r²SCAN+rVV10 gives PmPuBr5 in P2_1/m an electron DOS mass mde of 2.9 mₑ, a CB effective density of states at 300 K of 1.3e+20 per cm³, an energy offset of the next same-spin conduction band of 0.00 eV, a spin splitting between the conduction band edges of 0.38 eV, a hole effective mass of 8.7 mₑ and a mh* (DOS) of 5.2 mₑ. r²SCAN gives UNi4P2 in P4_2/mnm a worst-axis resistivity scaling figure of merit ρ0 × λ of 25.3 ×10⁻¹⁶ Ω m². r²SCAN+rVV10 with HSE06 band edges predicts that cubic Mg2Sn(111) grown on cubic CaO(100) has a VBM of Mg2Sn relative to CaO of 3.85 eV and a CBM of Mg2Sn relative to CaO of -1.43 eV. r²SCAN predicts that CsBiSc2O6 in R-3 has a shear elastic modulus of 24 GPa and a modulus of elasticity of 62 GPa.